Computed values

When tetragonal WFeRh2 intermetallic (I4/mmm, #139) is calculated with DFT (r2SCAN), the 5d-projected local density of states at the Fermi level per eV per tungsten atom is 0.56, the 3d-projected local density of states at the Fermi level per eV per iron atom is 0.75 and the 4d-projected local density of states at the Fermi level per eV per rhodium atom is 0.34.